bismuth ruthenium oxide (Bi₂Ru₂O₇) (space group No. 227) was studied in PBEsol+DMFT at 600 K, where its magnetic ions' share of the states at the poorer edge of the gap by DMFT, taken as 0 if there is no gap or a wide band sets it equals 0.00 %.
NiPd2 (space group Pnma) (double counting: fixed, bands: pbesol, kelvin: 300) was studied in PBEsol+DMFT at 300 K with a fixed double counting, where its magnetic ions' share of the states at the poorer edge of the gap by DMFT, taken as 0 if there is no gap or a wide band sets it equals 0.00 %.
Heusler Co2TiAl (space group Fm-3m) was studied in r²SCAN+DMFT at 600 K with a fixed double counting, where its magnetic ions' share of the states at the poorer edge of the gap by DMFT, taken as 0 if there is no gap or a wide band sets it equals 0.00 %.
cobalt gallium germanide (CoGaGe) (space group No. 62) was studied in PBEsol+DMFT at 600 K with a fixed double counting, where its magnetic ions' share of the states at the poorer edge of the gap by DMFT, taken as 0 if there is no gap or a wide band sets it equals 0.00 %.
Within PBEsol+DMFT at 600 K with a fixed double counting, manganese iron germanide (Mn₃FeGe₂) (space group No. 38) (double counting: fixed, bands: pbesol, kelvin: 600) is found to have a magnetic ions' share of the states at the poorer edge of the gap by DMFT, taken as 0 if there is no gap or a wide band sets it of 0.00 % and a mean lasting moment of the Mn atoms by DMFT of 3.00 μB.
Within PBEsol+DMFT at 600 K, AlVO(BO₃) (space group No. 62) is found to have a magnetic ions' share of the states at the poorer edge of the gap by DMFT, taken as 0 if there is no gap or a wide band sets it of 2 %.
Within r²SCAN+DMFT at 600 K with a fixed double counting, intermetallic Ti₂Fe₃Pt₃ (space group No. 47) (double counting: fixed, bands: r2scan, kelvin: 600) is found to have a magnetic ions' share of the states at the poorer edge of the gap by DMFT, taken as 0 if there is no gap or a wide band sets it of 0.00 %.
manganese gallium germanide (MnGaGe) (space group No. 129) was studied in r²SCAN+DMFT at 600 K with a fixed double counting, where its magnetic ions' share of the states at the poorer edge of the gap by DMFT, taken as 0 if there is no gap or a wide band sets it equals 0.00 % and its mean lasting moment of the Mn atoms by DMFT equals 2.26 μB.
ZrNb3N4 (space group Pm-3m) was studied in PBEsol+DMFT at 600 K, where its magnetic ions' share of the states at the poorer edge of the gap by DMFT, taken as 0 if there is no gap or a wide band sets it equals 0.00 %.
Within r²SCAN+DMFT at 600 K with a fixed double counting, tantalum chromium gallium carbide (Ta₁₂CrGa₅C₆) (space group No. 189) (double counting: fixed, bands: r2scan, kelvin: 600) is found to have a magnetic ions' share of the states at the poorer edge of the gap by DMFT, taken as 0 if there is no gap or a wide band sets it of 0.00 %.
Within PBEsol+DMFT at 600 K with a fixed double counting, zirconium manganese silicide (ZrMnSi) (space group No. 62) is found to have a magnetic ions' share of the states at the poorer edge of the gap by DMFT, taken as 0 if there is no gap or a wide band sets it of 0.00 %.
Li23Mg6V3N16 (space group I-43m) (double counting: fixed, bands: pbesol, kelvin: 600) was studied in PBEsol+DMFT at 600 K with a fixed double counting, where its magnetic ions' share of the states at the poorer edge of the gap by DMFT, taken as 0 if there is no gap or a wide band sets it equals 0.00 %.
Within r²SCAN+DMFT at 600 K, copper oxide (Cu₃O₄) (space group No. 223) (double counting: following, bands: r2scan, kelvin: 600) is found to have a magnetic ions' share of the states at the poorer edge of the gap by DMFT, taken as 0 if there is no gap or a wide band sets it of 0.00 %.
Within r²SCAN+DMFT at 600 K with a fixed double counting, barium lanthanum iron arsenide (BaLaFe₄As₄) (space group No. 123) (double counting: fixed, bands: r2scan, kelvin: 600) is found to have a magnetic ions' share of the states at the poorer edge of the gap by DMFT, taken as 0 if there is no gap or a wide band sets it of 0.00 %.
Within r²SCAN+DMFT at 600 K with a fixed double counting, Fe13Zn3 (space group Pm-3m) (double counting: fixed, bands: r2scan, kelvin: 600) is found to have a magnetic ions' share of the states at the poorer edge of the gap by DMFT, taken as 0 if there is no gap or a wide band sets it of 0.00 % and a mean lasting moment of the Fe atoms by DMFT of 1.58 μB.
Within r²SCAN+DMFT at 600 K with a fixed double counting, Heusler Co₂TaAl (double counting: fixed, bands: r2scan, kelvin: 600) is found to have a magnetic ions' share of the states at the poorer edge of the gap by DMFT, taken as 0 if there is no gap or a wide band sets it of 0.00 %.
ZrTi2C3 (space group P-3m1) was studied in PBEsol+DMFT at 600 K with a fixed double counting, where its magnetic ions' share of the states at the poorer edge of the gap by DMFT, taken as 0 if there is no gap or a wide band sets it equals 0.00 %.
Within r²SCAN+DMFT at 600 K with a fixed double counting, copper nickel tin sulfide (Cu₂NiSnS₄) (space group No. 42) (double counting: fixed, bands: r2scan, kelvin: 600) is found to have a magnetic ions' share of the states at the poorer edge of the gap by DMFT, taken as 0 if there is no gap or a wide band sets it of 0.00 %.
Within PBEsol+DMFT at 600 K with a fixed double counting, zirconium titanium carbide (Zr₂TiC₃) (space group No. 164) is found to have a magnetic ions' share of the states at the poorer edge of the gap by DMFT, taken as 0 if there is no gap or a wide band sets it of 0.00 %.
Within r²SCAN+DMFT at 600 K with a fixed double counting, intermetallic Co₆PdPt (space group No. 187) is found to have a magnetic ions' share of the states at the poorer edge of the gap by DMFT, taken as 0 if there is no gap or a wide band sets it of 0.00 %.
strontium manganese fluoride (SrMn₂F₆) (space group No. 62) (double counting: following, bands: pbesol, kelvin: 600) was studied in PBEsol+DMFT at 600 K, where its magnetic ions' share of the states at the poorer edge of the gap by DMFT, taken as 0 if there is no gap or a wide band sets it equals 67 %.
Within r²SCAN+DMFT at 600 K with J = 0.2 eV, barium ruthenium oxide (Ba₃Ru₂O₇) (space group No. 139) (j: 0.2, double counting: following, bands: r2scan, kelvin: 600) is found to have a magnetic ions' share of the states at the poorer edge of the gap by DMFT, taken as 0 if there is no gap or a wide band sets it of 0.00 %.
intermetallic Y₂Ru₂Al (space group No. 71) was studied in r²SCAN+DMFT at 600 K with a fixed double counting, where its magnetic ions' share of the states at the poorer edge of the gap by DMFT, taken as 0 if there is no gap or a wide band sets it equals 0.00 %.
cobalt palladium germanide (CoPd₅Ge₃) (space group No. 38) (double counting: fixed, bands: r2scan, kelvin: 600) was studied in r²SCAN+DMFT at 600 K with a fixed double counting, where its magnetic ions' share of the states at the poorer edge of the gap by DMFT, taken as 0 if there is no gap or a wide band sets it equals 0.00 %.
TiMnH (space group P4/mmm) (double counting: fixed, bands: r2scan, kelvin: 600) was studied in r²SCAN+DMFT at 600 K with a fixed double counting, where its magnetic ions' share of the states at the poorer edge of the gap by DMFT, taken as 0 if there is no gap or a wide band sets it equals 0.00 %.
Within PBEsol+DMFT at 600 K with a fixed double counting, Co2Pd14S7 (space group Fmm2) (double counting: fixed, bands: pbesol, kelvin: 600) is found to have a magnetic ions' share of the states at the poorer edge of the gap by DMFT, taken as 0 if there is no gap or a wide band sets it of 0.00 %.
tungsten manganese boride (WMn₂B₄) (space group No. 71) (double counting: fixed, bands: r2scan, kelvin: 600) was studied in r²SCAN+DMFT at 600 K with a fixed double counting, where its magnetic ions' share of the states at the poorer edge of the gap by DMFT, taken as 0 if there is no gap or a wide band sets it equals 0.00 %.
Fe₃Ge₂Si (space group No. 191) (double counting: fixed, bands: pbesol, kelvin: 600) was studied in PBEsol+DMFT at 600 K with a fixed double counting, where its magnetic ions' share of the states at the poorer edge of the gap by DMFT, taken as 0 if there is no gap or a wide band sets it equals 0.00 %.
Within PBEsol+DMFT at 600 K with a fixed double counting, FePd2 (space group Pnma) (double counting: fixed, bands: pbesol, kelvin: 600) is found to have a magnetic ions' share of the states at the poorer edge of the gap by DMFT, taken as 0 if there is no gap or a wide band sets it of 0.00 % and a mean lasting moment of the Fe atoms by DMFT of 2.99 μB.
intermetallic Mo₃MnIr₁₂ (space group No. 187) (double counting: fixed, bands: r2scan, kelvin: 600) was studied in r²SCAN+DMFT at 600 K with a fixed double counting, where its magnetic ions' share of the states at the poorer edge of the gap by DMFT, taken as 0 if there is no gap or a wide band sets it equals 0.00 %.
Within PBEsol+DMFT at 600 K with a fixed double counting, MnNi2 (space group P4/mmm) (double counting: fixed, bands: pbesol, kelvin: 600) is found to have a magnetic ions' share of the states at the poorer edge of the gap by DMFT, taken as 0 if there is no gap or a wide band sets it of 0.00 %.
Within PBEsol+DMFT at 600 K with a fixed double counting, LuMo6S8 (space group R-3) is found to have a magnetic ions' share of the states at the poorer edge of the gap by DMFT, taken as 0 if there is no gap or a wide band sets it of 0.00 %.